First-principles data

compound & space group & case & method & lowest optical phonon at the zone centre (negative if imaginary) [cm⁻¹] \\
\hline
NbAl & Fd-3m & on the lattice of WAl & SevenNet-0 (machine-learned potential) & 155.1 \\